First-principles data

We ran r²SCAN on TaAlB (space group No. 63) and found that its bulk modulus is 207 GPa. When MoPd₆Ga (space group No. 123) is calculated with r²SCAN, the bulk modulus is 194 GPa. When BaBe₁₃ (space group No. 226) is calculated with r²SCAN, the bulk modulus is 89 GPa. We ran r2SCAN+rVV10 on C₁₈H₁₇Cl₂NO₅ (space group No. 1) and found that its bulk modulus is 12 GPa. We ran r²SCAN on Y₂Ni₃PdGa₄ (space group No. 115) and found that its bulk modulus is 122 GPa. When Al₂GeS (space group No. 122) (at 4 gigapascals) is calculated with PBEsol, the bulk modulus is 83 GPa. We ran r²SCAN on MgSiTeO6 (space group P-31c) and found that its bulk modulus is 149 GPa. When SrPd₂P₂ (space group No. 139) is calculated with r²SCAN, the bulk modulus is 112 GPa. When Sr3LaMn2O8 (space group Amm2) is calculated with r2SCAN+U, the bulk modulus is 141 GPa. When Ti₃TaGa₂N₂ (space group No. 156) is calculated with r²SCAN, the bulk modulus is 186 GPa. When Mn2GaCr3O8 (space group R-3m) is calculated with r2SCAN+U, the bulk modulus is 187 GPa. We ran r²SCAN on cubic Be₃N₂ and found that its bulk modulus is 227 GPa. When MnHfN₂ (space group No. 186) is calculated with r²SCAN, the bulk modulus is 184 GPa. When LiZr₃O₆ (space group No. 8) is calculated with MACE-MPA-0 (machine-learned potential), the bulk modulus is 125 GPa. We ran r²SCAN on HfFe4Zr (space group F-43m) (on the lattice of HfFe4Pd) and found that its bulk modulus is 191 GPa. We ran r²SCAN on Al8O5(BO4)(BO3)3 (space group C2/m) and found that its bulk modulus is 158 GPa. When TlScTe₂ (space group No. 160) is calculated with PBEsol, the bulk modulus is 38 GPa. We ran r²SCAN on ordered Ga₀.₇₅Al₀.₂₅P (space group No. 215) and found that its bulk modulus is 88 GPa. We ran r²SCAN on La₃ScO₆ (space group No. 148) and found that its bulk modulus is 130 GPa. We ran r²SCAN on WOsB₄ (space group No. 187) and found that its bulk modulus is 335 GPa. We ran r²SCAN on Y₃Au₂Al (space group No. 123) and found that its bulk modulus is 83 GPa. We ran r²SCAN on BaRh3As2 (space group C2/m) and found that its bulk modulus is 90 GPa. We ran MACE-MPA-0 (machine-learned potential) on ordered ZnGa₀.₅Al₀.₅ (space group No. 51) and found that its bulk modulus is 70 GPa. When Ni₃Ag (space group No. 221) is calculated with SevenNet-0 (machine-learned potential), the bulk modulus is 159 GPa.